DFT-r2SCAN run on rock-salt SnSb (space group Fm-3m) finished: smallest principal plasma frequency ħω_p = 8.68 eV, solar-weighted absorptance of a planar surface = 16 %, −ε_1/ε_2 at 250 nm = 0.24, reflectance (250 nm) = 25 %, visible light transmission (VLT) at 10 nm film thickness = 14 %, ΔR between polarizations at 250 nm = 0 points
DFT-HSE06 run on cesium phosphide (CsP) (space group P2_12_12_1) finished: calculated smallest direct band-gap energy E_g,dir = 1.51 eV
r2SCAN+D3(BJ) run on W2SSe3 (space group Pmc2_1), 2D sheet, number of layers: 1 finished: energy of cleavage = 0.46 J m-2
r2SCAN+rVV10 run on strontium orthosilicate (Sr2SiO4) (space group I4/mmm) finished: mean atomic volume = 11.9 Å3/atom
PET-OMat-S (machine-learned potential) run on scandium indium nitride (ScInN2) (space group P4/mmm) finished: incompressibility = 177 GPa
PET-OMAD-S (machine-learned potential) run on NbP2 (space group C2/m) finished: incompressibility = 146 GPa
DFT-HSE06 run on Au2AsS2 (space group P-1) finished: calculated smallest direct band-gap energy E_g,dir = 1.69 eV
DFT-HSE06 run on lutetium titanium niobium oxide (LuTiNbO6) (space group P3) finished: mean atomic volume = 12.1 Å3/atom
SevenNet-0 (machine-learned potential) run on copper nickel silicide (CuNi2Si) (space group Fm-3m) finished: softest optical mode frequency at q = 0 (negative if unstable) = 157.3 1/cm
DFT-r2SCAN run on intermetallic Mn3FePt5Ga (space group P4/nmm) finished: mean atomic volume = 14.5 Å3/atom
r2SCAN+rVV10 run on rhombohedral indium monoselenide finished: formation enthalpy = -0.65 eV/atom [observed: formation enthalpy = -118 kJ/mol (rhombohedral, 298 K)]
DFT-PBEsol run on zinc-blende cadmium telluride (space group F-43m), (001) in-plane biaxial strain of -1.5% finished: softest optical mode frequency at q = 0 (negative if unstable) = 144.2 1/cm
r2SCAN+rVV10 run on MnBeAs (space group Pnma) finished: largest atomic magnetic moment = 3.78 Bohr magnetons, magnetisation μ_0M = 0.00 T, abs(P(E_F)) = 0.0 %, energetic preference for ferromagnetism over the lowest-lying alternative ordering = -5 meV per magnetic atom
DFT-r2SCAN run on Si3P5H7 (space group P1) finished: calculated density = 1.46 g/cm3, cohesive energy (E_coh) = 3.21 eV/atom
DFT-PBEsol run on hafnium titanium nitride (HfTiN2) (space group P-6m2), same cell size and shape as HfZrN2 finished: electrical resistivity at 300 K = 35.9 micro-ohm cm
DFT-r2SCAN run on lithium osmium silicide (Li2OsSi) (space group F-43m) finished: formation enthalpy = -0.20 eV/atom
PET-OMat-S (machine-learned potential) run on intermetallic Ni2AgSn (space group Fm-3m) finished: softest optical mode frequency at q = 0 (negative if unstable) = 138.9 1/cm
DFT-PBE run on intermetallic TiCuSn (space group P6_3mc) finished: calculated density = 7.44 g/cm3, energy relative to the most stable decomposition products = 12 meV per atom, cohesive energy (E_coh) = 4.21 eV/atom, N(E_F) = 0.51 per eV per atom
DFT-PBE run on intermetallic PdPtSn8(100) surface (space group C222), 12.9 Å thick layer (remark: doubtful: it includes the strain energy of another functional's geometry) finished: surface formation energy = 0.69 J m-2
r2SCAN+rVV10 run on FeOCl-type zirconium nitride bromide finished: calculated density = 4.77 g/cm3, energy relative to the most stable decomposition products = 43 meV per atom, cohesive energy (E_coh) = 5.99 eV/atom
DFT-r2SCAN run on WTaC (space group R3m) finished: calculated energy band gap = 0.00 eV
DFT-r2SCAN run on Rb2NbVO6 (space group Pmc21) finished: calculated density = 3.80 g/cm3, energy relative to the most stable decomposition products = 58 meV per atom, cohesive energy (E_coh) = 5.54 eV/atom
DFT-PBE run on potassium platinum telluride (KPt2Te3) (space group R-3m) finished: calculated smallest direct band-gap energy E_g,dir = 0.52 eV
DFT-r2SCAN run on rhodium ditelluride (RhTe2) (space group Pnnm) finished: solar-weighted absorptance of a planar surface = 51 %, −ε_1/ε_2 at 633 nm = 0.00, reflectance (633 nm) = 43 %, VLT of a 10 nm film = 26 %